DFT results

- Cs3TeO4Cl (P-43m): r²SCAN with spin–orbit coupling valence spin splitting 1 meV, conduction spin splitting 0.00 meV
- In2ZnCu2S5 (Cm), holes: r²SCAN with spin–orbit coupling (remark: The undoped crystal's own electrons and holes change the coefficient by 10 μV/K or more up to 10¹⁹ per cm³ at 600 K and up to 10²⁰ at 900 K, and the second set's often at heavier doping and lower temperature too. Those values, of which some even have their sign reversed, hang on the gap, and on giving electrons and holes the same relaxation time. r2SCAN usually makes a gap too narrow. HSE06 gives these bands a gap of 1.17 eV) Seebeck coefficient at 300 K (doping 1e+18 per cm³) 527 μV/K, Seebeck coefficient at 300 K (doping 1e+19 per cm³) 332 μV/K, Seebeck coefficient at 300 K (doping 1e+20 per cm³) 139 μV/K, Seebeck coefficient at 300 K (doping 1e+21 per cm³) 28 μV/K
- Sn4CaSr3O12 (Pm): DFT (r2SCAN) (remark: without LO-TO splitting) highest zone-center phonon 743 cm-1
- Ir3Y2Ge (P6_3/mmc): DFT (r2SCAN) plasma frequency 3.31 eV, rms Fermi velocity 3.50 ×10⁵ m/s, resistivity times mean free path 17.1 ×10⁻¹⁶ Ω m², lowest plasma frequency 2.75 eV, highest plasma frequency 4.22 eV, resistivity times mean free path along best axis 11.5 ×10⁻¹⁶ Ω m²
- CrSrF6 (R-3m), (11-20) facet, 3.6 Å film: PBEsol+SOC magnetic moment 0.2 μB/atom
- ordered In0.25Al0.75Sb (Pmm2), +1.6% uniaxial strain along [100]: DFT (PBEsol) (remark: without LO-TO splitting) highest zone-center phonon 320 cm-1
- Pt2RhMg (Cmmm): DFT (r2SCAN) elastic constant (C11) 348 GPa, elastic constant (C12) 181 GPa, elastic constant (C13) 102 GPa, elastic constant (C22) 293 GPa, elastic constant (C23) 151 GPa, elastic constant (C33) 373 GPa
- half-Heusler YPdBi (F-43m), Pd vacancy, in the growth that favours it most: r²SCAN with HSE06 band edges formation energy with Fermi level at valence band top (charge 0) 0.46 eV
- Au3NiO6 (C2/c), temperature: 300, grain: 50: r²SCAN+U (remark: without scattering by spins) lattice thermal conductivity in its best direction at 300 K by the Boltzmann equation in r2SCAN+U 17.97 W/(m K), mean lattice thermal conductivity with one isotope of each element at 300 K by the Boltzmann equation in r2SCAN+U 16.72 W/(m K), lattice thermal conductivity along a at 300 K by the Boltzmann equation in r2SCAN+U 16.74 W/(m K), lattice thermal conductivity along b at 300 K by the Boltzmann equation in r2SCAN+U 17.97 W/(m K), lattice thermal conductivity along c at 300 K by the Boltzmann equation in r2SCAN+U 15.78 W/(m K)
- film of cubic Ir(111) on hexagonal GaS(0001): r²SCAN+rVV10 shortest distance across 2.36 Å, interface dipole 1.15 eV
- GaS monolayer on a Pd(111) electrode: r²SCAN+rVV10 unrelaxed work of separation 1.14 J/m², spacing 2.22 Å, work function of the contact 5.36 eV, change of vacuum level on adding the sheet -0.677 eV
- Ir2Ba3O9 (R-3c): DFT (r2SCAN) (remark: without LO-TO splitting) highest zone-center phonon 754 cm-1
- SrZrAs2O8 (P-3m1): DFT (r2SCAN) electron effective mass 0.74 m_e
- CaLa4Pt4 (I4/m): DFT (r2SCAN) quadrupole coupling size (La) 26.6 MHz, highest NQR line (La) 5.70 MHz
- K2SrU2O7 (I4/mmm): r²SCAN+U energy above hull 34 meV/atom, density 6.03 g/cm³
- hexagonal lithium zinc antimonide: DFT (r2SCAN) (remark: signs depend on the cell's orientation) piezoelectric stress coefficient (e15) -0.06 C/m², piezoelectric stress coefficient (e31) -0.36 C/m², piezoelectric stress coefficient (e33) 0.42 C/m²
- Mg3Se2S (Cc), Tm at the Mg position, site 4a at 0 0.08 0: r²SCAN+rVV10 with HSE06 band edges (remark: further charges may be stable) unpaired electrons outside 4f shells (charge +1) 0.00, unpaired electrons outside 4f shells (charge 0) 1
- GaFeZr4 (P4/mcc): DFT (r2SCAN) magnetisation 0.10 T, spin polarisation at Fermi level -13 %
- IrCoYSi2 (I-4m2): DFT (r2SCAN) permittivity at 633 nm (ε1) -2.3, permittivity at 633 nm (ε2) 17
- PbZr3O (Cmcm), interstitial N: DFT (r2SCAN) change of the cell's net moment with one N atom added 0.00 μB
- Ta2Ti3C4 (C2/m): DFT (r2SCAN) bulk modulus 235 GPa
- Sc5SiS4 (I4/m), (001) surface: DFT (r2SCAN) surface energy 0.7 J/m2
- Zn4PbSSe4 (R3m): DFT-LDA hole mass (harmonic mean over directions) 0.382 m_e
- CuRhHf4 (P4/mmm), on the lattice of Hf4RhAu: DFT-LDA density of states within about 0.2 eV of the Fermi level 0.578 states/eV per atom